DFT results

* tetragonal RuPt2Zn [I-4m2]: MS2 conventional cell volume 112.8 Å³, number of atoms in the cell 8
* Sc3InGaN5 [R3m]: SevenNet-0 (machine-learned potential) conventional cell volume (hexagonal axes) 341.0 Å³, number of atoms in the cell 30
* rhombohedral Hf2C [R-3m]: GGA-PBEsol conventional cell volume (hexagonal axes) 144.0 Å³, number of atoms in the cell 9, volume per atom 16.00 Å³
* monoclinic InPS2Te2 [C2]: PBE+D3(BJ) conventional cell volume 351.5 Å³, number of formula units Z 2, volume per atom 29.29 Å³